At the r2SCAN level, vacancy-ordered double perovskite rubidium hexachlorozirconate (Fm-3m) shows a volume of the conventional unit cell of 1060 Å³ and a number of atoms in the cell of 36.

At the r2SCAN+U+rVV10 level, orthorhombic W2HI2Br3 (Ama2) shows a unit cell volume (32 atoms) of 999.0 Å³.

At the PBEsol level, tetragonal FeCoN2 (P-4m2) shows a conventional cell volume (4 atoms) of 36.62 Å³.

According to PBE, FeCoGeSi (P21) has a cell volume V of 94.44 Å³, a number of formula units Z of 2 and a volume per atom of 11.81 Å³.

According to HSE06, trigonal Mg3Nb6O11 (P-3m1) has a cell volume V (20 atoms) of 234.2 Å³.

At the PBEsol level, trigonal Mg6S5Se (P3m1) shows a volume of the conventional unit cell of 277.2 Å³ and a number of formula units Z of 1.

At the r2SCAN+rVV10 level, triclinic AgCu2PO4 (P-1) shows a unit cell volume (Z = 4) of 375.0 Å³.

At the SevenNet-l3i5+D3(BJ) (machine-learned potential) level, B20 cobalt monosilicide (P2_13) shows a conventional cell volume (Z = 4) of 84.04 Å³.

According to r2SCAN, orthorhombic La2Al2Ge (Cmcm) has a volume of the conventional unit cell of 516.8 Å³, a number of atoms in the cell of 20 and a volume per atom of 25.84 Å³.

At the PBEsol level, tetragonal NaLiCl2 (P4/mmm) shows a volume of the conventional unit cell (4 atoms) of 77.84 Å³.

At the PBEsol level, tetragonal BeZn3S4 (I-42m) shows a conventional cell volume (16 atoms) of 285.3 Å³ and a volume per atom of 17.83 Å³.

At the PBEsol level, tetragonal ZrPbO4 (I4_1/amd) shows a cell volume V (24 atoms) of 329.1 Å³.

According to r2SCAN+D3(BJ), trigonal GaAl3P3As (P3m1) has a unit cell volume (8 atoms) of 166.3 Å³ and a volume per atom of 20.78 Å³.

At the r2SCAN+rVV10 level, NiBBi (P-1) shows a volume of the unit cell (48 atoms) of 794.9 Å³ and a volume per atom of 16.56 Å³.

According to PET-OMAD-S (machine-learned potential), orthorhombic CuInSTe (I2_12_12_1) has a cell volume V of 399.1 Å³ and a number of formula units Z of 4.

At the PBEsol level, tetragonal CaTl2GeSe4 (I-42m) shows a conventional cell volume of 429.4 Å³ and a number of formula units Z of 2.

According to r2SCAN, Na2BaO (P4/nmm) has a conventional cell volume (24 atoms) of 701.5 Å³ and a volume per atom of 29.23 Å³.

According to r2SCAN+rVV10, PmH2Br (P-3m1) has a unit cell volume of 135.9 Å³ and a number of atoms in the cell of 8.

At the r2SCAN level, hexagonal Ti4SiC2Sb (P-6m2) shows a cell volume V (8 atoms) of 111.1 Å³.

According to HSE06, tetragonal ZnAl2SnAs4 (I-42m) has a conventional cell volume (16 atoms) of 386.1 Å³.

According to r2SCAN, monoclinic AgTeO3 (P2_1/m) has a cell volume of 276.6 Å³ and a number of formula units Z of 4.

According to r2SCAN+D3(BJ)-ATM, Mg2SO (Cmmm) has a volume of the conventional unit cell (16 atoms) of 274.2 Å³.

At the rev-vdW-DF2 level, tetragonal TiNbAu (P4/nmm) shows a conventional cell volume (Z = 2) of 102.7 Å³.

At the PBEsol level, orthorhombic Li2MgIr3Ni3Ga3 (Imm2) shows a volume of the conventional unit cell of 298.1 Å³ and a number of atoms in the cell of 24.

According to r2SCAN+D4, hexagonal LaHg2 (P6/mmm) has a unit cell volume of 78.39 Å³, a number of atoms in the cell of 3 and a volume per atom of 26.13 Å³.

According to r2SCAN, tetragonal Cu7Ag (P4/mmm) has a cell volume (Z = 1) of 97.68 Å³.

At the PET-OMAD-S (machine-learned potential) level, orthorhombic ZnAuGe2 (Pmn2_1) (remark: doubtful: it relaxed to a cell whose proportions differ from the given one's by over 8%) shows a cell volume V of 142.7 Å³ and a number of atoms in the cell of 8.

According to r2SCAN, CaB2C6 (P6/mmm) has a unit cell volume (Z = 1) of 103.2 Å³ and a volume per atom of 11.47 Å³.

At the rev-vdW-DF2 level, hexagonal Mg3Sb2S (P-6m2) shows a conventional cell volume (6 atoms) of 173.0 Å³.

At the LDA level, Sn2PtSe6 (P-31m) (remark: doubtful: it relaxed to a cell whose proportions differ from the given one's by over 8%) shows a unit-cell volume of 209.9 Å³, a number of formula units Z of 1 and a volume per atom of 23.33 Å³.

At the HSE06 level, InAl3P2As2 (R3m) shows a conventional cell volume (hexagonal axes) of 551.1 Å³ and a number of formula units Z of 3.

According to GFN1-xTB (tight binding), hexagonal SiC (carborundum) (P-6m2) has a conventional cell volume of 46.65 Å³ and a number of atoms in the cell of 4.